{"compound": "cubic Sr2TiSnO6", "space_group": "Fm-3m, No. 225", "method": "SevenNet-0 (machine-learned potential)", "unit cell volume [Å³]": 523.2, "number of formula units Z": 4}
{"compound": "monoclinic HgZn4Se5", "space_group": "C2, No. 5", "method": "r2SCAN+rVV10", "unit cell volume (40 atoms) [Å³]": 943.2, "volume per atom [Å³]": 23.58}
{"compound": "rhombohedral GeSi3C3", "space_group": "R3m, No. 160", "method": "SevenNet-0 (machine-learned potential)", "unit cell volume (hexagonal axes, Z = 6) [Å³]": 488.5}
{"compound": "orthorhombic Mg2TiO4", "space_group": "Pnma, No. 62", "method": "HSE06", "unit cell volume (Z = 4) [Å³]": 313.0}
{"compound": "tetragonal ZnPb3O4", "space_group": "P4mm, No. 99", "method": "PET-OMAD-S+D3(BJ) (machine-learned potential)", "unit cell volume (8 atoms) [Å³]": 134.7, "volume per atom [Å³]": 16.84}
{"compound": "triclinic B2O3", "space_group": "P1, No. 1", "method": "r2SCAN+rVV10", "unit cell volume [Å³]": 477.9, "number of formula units Z": 6}
{"compound": "PtNi3Ga4", "space_group": "Cmmm", "method": "SevenNet-0 (machine-learned potential)", "remark": "doubtful: it relaxed to a cell whose proportions differ from the given one's by over 8%", "unit cell volume (Z = 2) [Å³]": 211.9}
{"compound": "monoclinic BaSrTi2O6", "space_group": "Cm, No. 8", "method": "r2SCAN", "unit cell volume [Å³]": 249.2, "number of atoms in the cell": 20}